## LaMgNS (P4/mmm, #123)
r2SCAN results
volume of the conventional unit cell: 76.53 Å³
number of atoms in the cell: 4
volume per atom: 19.13 Å³

## As$_{3}$Ga$_{2}$In$_{3}$P$_{2}$ (Cm, #8)
r2SCAN results
volume of the conventional unit cell: 499.3 Å³
number of formula units Z: 2

## Al$_{2}$BiGa$_{3}$P$_{4}$ (R3m, #160)
r2SCAN+rVV10 results
volume of the conventional unit cell (hexagonal axes, 30 atoms): 665.0 Å³

## CMg$_{6}$SiTe$_{2}$ (Fm$\bar{3}$m, #225)
PET-OMAD-S (machine-learned potential) results
volume of the conventional unit cell: 838.7 Å³
number of formula units Z: 4
volume per atom: 20.97 Å³